Calculations on CsVBr3 (space group P63/mmc) with HSE06 hybrid DFT yield a unit cell volume of 333.5 Å³, a number of atoms in the cell of 10 and a volume per atom of 33.35 Å³.

Calculations on Sn2Se3 (space group Pnma) with DFT (PBEsol) yield a unit cell volume (Z = 4) of 513.5 Å³ and a volume per atom of 25.67 Å³.

With r2SCAN meta-GGA, we obtain for cubic Rb3TeF (space group Pm-3m) a unit cell volume of 168.8 Å³ and a number of atoms in the cell of 5.

With LAK, we obtain for orthorhombic Nb3V3C4 (space group Amm2) a unit cell volume of 222.3 Å³ and a number of formula units Z of 2.